DFT results

Compound  Symmetry  Method  Result
YNi2(111) (Fd-3m)/Cr3C(010) (Pnma) interface  -  r2SCAN+rVV10  work per unit area to separate the interface into two free surfaces 4.24 J m-2; shortest nearest-neighbor distance across the interface 2.28 Å; Φ(YNi2) − Φ(Cr3C) -1.06 eV
orthorhombic Cu4SnS4  -  DFT (r2SCAN)  D(E_F) with spin-orbit interaction 0.006 per eV per atom
SrTcF6  R-3  DFT (r2SCAN)  average QTAIM atomic volume of Sr 16.6 Å3; average QTAIM atomic volume of Tc 10.3 Å3; average QTAIM atomic volume of F 12.8 Å3
Ta6CoAs2  P-62m, #189  DFT (r2SCAN)  ε″ (interband, 3 eV) 17; ε″ (interband, 5 eV) 13